Calculated properties

double perovskite Ba2InTaO6, Ta vacancy (VTa) by DD-RSH-CAM (remark: further charges may be stable) → (+2/+3) charge transition level above the VBM 1.88 eV, (+2/+3) charge transition level below the CBM 5.27 eV, (-1/+2) charge transition level above the VBM 2.46 eV, (-1/+2) charge transition level below the CBM 4.70 eV, (-5/-1) charge transition level above the VBM 2.92 eV, (-5/-1) charge transition level below the CBM 4.23 eV